Simulation summary

When triclinic W2NbMnLi4O12 (space group P1, no. 1) is calculated with r2SCAN+U, the energy above hull is 35 meV/atom and the density is 5.98 g/cm³.
We ran DFT (r2SCAN) on cubic Ir7Tb4Ge6 (space group Im-3m, no. 229) and found that its plasma frequency is 2.48 eV, its rms Fermi velocity is 3.67 ×10⁵ m/s and its resistivity times mean free path is 32.1 ×10⁻¹⁶ Ω m².